{"compound": "film of F-43m ScPtSb (110) on P4mm BaTiO3 (110), fit 2", "method": "r2SCAN+rVV10 with HSE06 band edges", "VBO (ScPtSb relative to BaTiO3) [eV]": 3.33, "CBO (ScPtSb relative to BaTiO3) [eV]": 0.821}
{"compound": "film of F-43m AlP (110) on P6_3/m LaBr3 (11-20)", "method": "r2SCAN+rVV10 with HSE06 band edges", "VBO (AlP relative to LaBr3) [eV]": 2.04, "CBO (AlP relative to LaBr3) [eV]": -0.10}
{"compound": "film of Pnma BiCuS2 (001) on F-43m GaAs (100)", "method": "r2SCAN+rVV10 with HSE06 band edges", "VBO (BiCuS2 relative to GaAs) [eV]": -1.21, "CBO (BiCuS2 relative to GaAs) [eV]": -1.31}
{"compound": "film of Fm-3m PbSe (110) on P2_1/c Ba2TiO4 (10-1)", "method": "r2SCAN+rVV10 with HSE06 band edges", "VBO (PbSe relative to Ba2TiO4) [eV]": 2.71}
{"compound": "film of Fd-3m Si (110) on I-42d AgAlS2 (110)", "method": "r2SCAN+rVV10 with HSE06 band edges", "remark": "this method missed its lab check", "VBO (Si relative to AgAlS2) [eV]": 1.73, "CBO (Si relative to AgAlS2) [eV]": -0.34}
{"compound": "film of P-3m1 Mg3Sb2 (0001) on P2_1/m Zn3Mo2O9 (001)", "method": "r2SCAN+rVV10 with HSE06 band edges", "VBO (Mg3Sb2 relative to Zn3Mo2O9) [eV]": 3.83, "CBO (Mg3Sb2 relative to Zn3Mo2O9) [eV]": -0.06}
{"compound": "film of I4/mmm Sr4P2O (001) on I-4 BAsO4 (100)", "method": "r2SCAN+rVV10 with HSE06 band edges", "VBO (Sr4P2O relative to BAsO4) [eV]": 4.93, "CBO (Sr4P2O relative to BAsO4) [eV]": 0.0947}
{"compound": "film of Fm-3m SnF3 (100) on Fm-3m LiI (100)", "method": "r2SCAN+rVV10 with HSE06 band edges", "VBO (SnF3 relative to LiI) [eV]": -1.96, "CBO (SnF3 relative to LiI) [eV]": -2.95}